At the DFT-PBEsol level, FeNbV in Pmmn, orthorhombic (2 + 2 superlattice) shows a mean distance from Nb to its 14 nearest neighbours of 2.832 Å.